Computed values

Formula & Space group & System & Functional & Remark & Mean Sr–O bond distance in the given structure [angstrom] & Mean Ba–O bond distance in the given structure [angstrom] \\
\hline
Sr$_{1.9}$Ba$_{1.1}$V$_2$O$_8$ & R$\bar{3}$m & random alloy & DFT-r2SCAN & The cell didn't keep the structure that is given, since the atoms of one kind of site moved 0.17 Å together, so its values are those of a distorted form & 2.75 & 2.81 \\